DFT results

monoclinic PaCu2Ba2Se5 (No. 12) was studied in r2SCAN+rVV10, where its b-axis hole effective mass equals 19 m_e and its effective hole mass along a direction tilted 3° from the c axis equals 20 m_e.

Within r2SCAN+rVV10, CsAgMgTe2 (I-4m2) is found to have an ab-plane hole mass of 0.62 m_e and an effective hole mass along the crystallographic c axis of 13 m_e.

Within r2SCAN+rVV10, Rb3KU2Te6 (C2/m) is found to have a b-axis hole effective mass of 0.60 m_e and an effective hole mass along a direction tilted 3° from the c axis of 26 m_e.

Within r2SCAN, monoclinic In2TlRb3O6 (No. 12) is found to have a hole effective mass mh* at 18° to the [10−1] axis of 2.4 m_e, a b-axis hole effective mass of 5.6 m_e and a hole effective mass mh* at 10° to the [101] axis of 6.8 m_e.

monoclinic SmNa2SbS4 (No. 10) was studied in r2SCAN, where its hole mass 8° off the a-axis equals 0.24 m_e, its effective mass of holes at 8° to the ab-plane normal equals 1.3 m_e and its b-axis hole effective mass equals 1.6 m_e.

Within r2SCAN+rVV10, rhombohedral boron sulfide (No. 167) is found to have an ab-plane hole mass of 0.56 m_e and an effective hole mass along the crystallographic c axis of 6.7 m_e.

Cs2Pr2PaSe6 (C2/m) was studied in r2SCAN+rVV10, where its hole eff. mass (a direction) equals 38 m_e.

tetragonal Ca4GeS5 (No. 79) was studied in r2SCAN, where its ab-plane hole mass equals 6.5 m_e and its effective hole mass along the crystallographic c axis equals 0.33 m_e.

Within r2SCAN, monoclinic ZrPdBi2O6 (No. 5) is found to have a b-axis hole effective mass of 1.1 m_e, an effective hole mass along the crystallographic c axis of 1.8 m_e and a hole effective mass along a* of 2.5 m_e.

Within r2SCAN+rVV10, triclinic C19H16O3 (No. 2) is found to have a hole effective mass mh* at 3° to the [1−11] axis of 1.9 m_e and a hole effective mass mh* at 22° from the b* axis of 2.7 m_e.

Within r2SCAN+rVV10, trigonal Ga2MgBr2Cl6 (No. 147) is found to have an ab-plane hole mass of 8.5 m_e and an effective hole mass along the crystallographic c axis of 19 m_e.

Within r2SCAN+rVV10, trigonal Eu2SeBr2 (No. 164) is found to have an ab-plane hole mass of 5.2 m_e.

monoclinic InPbClF2 (No. 11) was studied in r2SCAN+rVV10, where its hole eff. mass (a direction) equals 0.78 m_e, its b-axis hole effective mass equals 2.5 m_e and its hole effective mass mh* normal to the (001) plane equals 25 m_e.

K3AlP2 (P-1) was studied in r2SCAN+rVV10, where its m*h (∥ [1−10]) equals 1.5 m_e.

Within r2SCAN+rVV10, monoclinic Er2SmNa3Te6 (No. 12) is found to have a hole eff. mass (a direction) of 0.37 m_e, a b-axis hole effective mass of 0.37 m_e and a hole effective mass mh* normal to the (001) plane of 2.4 m_e.

tetragonal BaLi2Se2 (No. 139) was studied in r2SCAN, where its ab-plane hole mass equals 2.3 m_e and its effective hole mass along the crystallographic c axis equals 0.37 m_e.

triclinic Cr4OF11 (No. 2) was studied in r2SCAN+U, where its hole effective mass mh* at 3° from [010] equals 50 m_e.

Within r2SCAN+rVV10, C6H18CoHgN4S5Sb2 (P-1) is found to have a hole effective mass mh* at 9° from [010] of 5.2 m_e and an effective mass of holes at 17° to the ab-plane normal of 6.6 m_e.

Within r2SCAN+rVV10, orthorhombic KFr3H4 (No. 65) is found to have a hole eff. mass (a direction) of 0.56 m_e, an effective hole mass along the crystallographic c axis of 0.56 m_e and a b-axis hole effective mass of 1.3 m_e.

Within r2SCAN+U, monoclinic TiCu3O4 (No. 14) is found to have an effective mass of holes at 7° to the ab-plane normal of 1.3 m_e, a b-axis hole effective mass of 7.4 m_e and a hole mass 7° off the a-axis of 9.1 m_e.

Within r2SCAN+rVV10, triclinic C6H6ClO2PSn (No. 2) is found to have a hole effective mass mh* at 20° to the [111] axis of 6.8 m_e, a hole effective mass mh* at 28° to the [1−11] axis of 9.1 m_e and a hole effective mass mh* at 15° to the [10−1] axis of 10 m_e.

rhombohedral Al10MgO16 (No. 160) was studied in r2SCAN, where its ab-plane hole mass equals 4.7 m_e and its effective hole mass along the crystallographic c axis equals 8.4 m_e.

K4SI2 (I4/mmm) was studied in r2SCAN+rVV10, where its ab-plane hole mass equals 1.1 m_e.

Within r2SCAN+rVV10, triclinic C4H7ONICl (No. 2) is found to have a hole effective mass mh* at 16° to the [1−1−1] axis of 1.2 m_e, a m* of holes at 34° from the normal to (100) of 4.1 m_e and a hole effective mass mh* at 8° to the [01−1] axis of 13 m_e.

Within r2SCAN+rVV10, C10H8BrNO3 (P21) is found to have a b-axis hole effective mass of 1.8 m_e, a hole mass 12° off the a-axis of 5.5 m_e and an effective mass of holes at 12° to the ab-plane normal of 12 m_e.

Cs2Pr2PaS6 (C2/m) was studied in r2SCAN+rVV10, where its hole eff. mass (a direction) equals 15 m_e and its b-axis hole effective mass equals 22 m_e.

rhombohedral UTl6O6 (No. 148) was studied in r2SCAN, where its ab-plane hole mass equals 1.6 m_e and its effective hole mass along the crystallographic c axis equals 4.0 m_e.

Within r2SCAN, monoclinic IrLi6NaO6 (No. 12) is found to have an effective hole mass along a direction tilted 2° from the c axis of 8.7 m_e, a b-axis hole effective mass of 21 m_e and a m* of holes at 2° from the normal to (100) of 41 m_e.

Within r2SCAN+rVV10, monoclinic Ca6AsP2I3 (No. 12) is found to have a b-axis hole effective mass of 1.7 m_e, a hole eff. mass (a direction) of 1.7 m_e and a hole effective mass mh* normal to the (001) plane of 2.6 m_e.

monoclinic MnAg2Na2Cl6 (No. 12) was studied in r2SCAN+U+rVV10, where its effective mass of holes at 10° to the ab-plane normal equals 1.5 m_e, its b-axis hole effective mass equals 1.5 m_e and its hole mass 10° off the a-axis equals 13 m_e.

RbIO3 (R3m) was studied in r2SCAN, where its ab-plane hole mass equals 1.7 m_e and its effective hole mass along the crystallographic c axis equals 0.80 m_e.

Within r2SCAN+rVV10, tetragonal BaNa2GeTe4 (No. 121) is found to have an ab-plane hole mass of 0.49 m_e and an effective hole mass along the crystallographic c axis of 1.4 m_e.